Computed values

A (100) slab of Ca2ZrSi4O12 [P2_1/m] (top layer Ca, then 4 O, 4 Si, 2 O, O, O, 4 O and Ca2Zr2) was studied in r2SCAN meta-GGA, where its filled surface states above valence top equals 2.16 eV and its tensile surface stress averaged over directions equals -0.1 N/m.
A (100) slab of BaSr2TiO5 [Immm] (top layer BaSr2TiO5, then BaSr2TiO5) was studied in r2SCAN meta-GGA, where its filled surface states above valence top equals 0.53 eV, its empty surface states below conduction bottom equals 0.21 eV and its tensile surface stress averaged over directions equals 1.0 N/m.
A (010) slab of SrSi6N8 [Imm2] (top layer 2 N, then N) was studied in r2SCAN meta-GGA, where its filled surface states above valence top equals 0.48 eV, its empty surface states below conduction bottom equals 0.65 eV and its tensile surface stress averaged over directions equals 0.0 N/m.
Within r2SCAN+U, the (11-20) surface of rhombohedral BiFeO3 [R3c] (ending in O over O and O) is found to have a filled surface states above valence top of 0.41 eV and a tensile surface stress averaged over directions of 0.8 N/m.
Within r2SCAN+U, the (11-3) surface of Y2CoCrO6 [P21/c] (ending in 3 O over O) is found to have a filled surface states above valence top of 0.29 eV, an empty surface states below conduction bottom of 0.20 eV and a tensile surface stress averaged over directions of 1.7 N/m.
A (100) slab of C8H6Br2Cl2CuN4 [P2_1/c] (top layer Br, then Cl) was studied in r2SCAN+rVV10, where its filled surface states above valence top equals 0.18 eV and its tensile surface stress averaged over directions equals 0.1 N/m.